First-principles data

cubic ZrOS by DFT (r2SCAN) -> cell volume V 187.4 Å³, number of formula units Z 4, volume per atom 15.62 Å³
trigonal Au2V4C3 [#164] by DFT (r2SCAN) -> volume of the unit cell (Z = 1) 102.7 Å³, volume per atom 11.41 Å³
Mg2ZrTiO6 [R3] by SG4 -> volume of the unit cell (hexagonal axes) 323.0 Å³, number of formula units Z 3
trigonal Ga2AuSb3As6 [#156] by r2SCAN+D3(BJ) -> cell volume (Z = 1) 334.2 Å³
CuAu-I ordered GaInAs2 [#115] by DFT (PBE) -> unit cell volume 106.5 Å³, number of atoms in the cell 4
tetragonal AlBa3O5 [#140] by DFT (r2SCAN) -> unit-cell volume 609.5 Å³, number of atoms in the cell 36, volume per atom 16.93 Å³
Cs4Li2Cu4NiAlF24 [P2/m] by r2SCAN+U -> volume of the conventional unit cell (Z = 1) 511.9 Å³
tetragonal Al2Ga3Sb5 [#119] by DFT (PBEsol) -> unit cell volume (20 atoms) 577.6 Å³